Computed values

Mg$_{2}$O$_{6}$SnZr (space group R3) was studied in HSE06 hybrid DFT, where its calculated bandgap equals 5.83 eV.